Computed values

r2SCAN+rVV10 run on SrO(100) [Fm-3m] deposited on CdS(100) [F-43m] finished: work of separation = 0.808 J/m2, minimum distance across the interface d_min = 2.19 angstrom, interface dipole potential = -1.78 eV
r2SCAN+rVV10 run on SrSi6N8(010) [Imm2] deposited on Si2N2O(110) [Cmc2_1] finished: work of separation = 2.92 J/m2, minimum distance across the interface d_min = 1.71 angstrom, interface dipole potential = -0.43 eV